CsUP2O8 (space group C2/m, monoclinic) was studied in HSE06 hybrid DFT, where its theoretical band gap equals 4.1 eV.
Within r2SCAN meta-GGA, ordered Sn0.5Si0.5O2 (space group I-4, tetragonal) (at 7.5 GPa) is found to have a theoretical band gap of 3.4 eV.